Computed values

* Cd2ScTaO6 (P2_1/c, #14): r²SCAN average Bader charge of Cd 1.34 e, average Bader charge of Sc 2.13 e, average Bader charge of Ta 3.03 e, average Bader charge of O -1.31 e
* MgV3O8 (C2/c): r2SCAN+U average Bader charge of Mg 1.78 e, average Bader charge of V 2.28 e, average Bader charge of O -1.08 e
* Cs3Sc2PuTe6 (C2/m): r2SCAN+rVV10 average Bader charge of Cs 0.75 e, average Bader charge of Sc 1.73 e, average Bader charge of Pu 1.61 e, average Bader charge of Te -1.22 e
* Zr5InSb2 (I4/mcm, #140): r²SCAN average Bader charge of Zr 0.97 e, average Bader charge of In -1.39 e, average Bader charge of Sb -1.73 e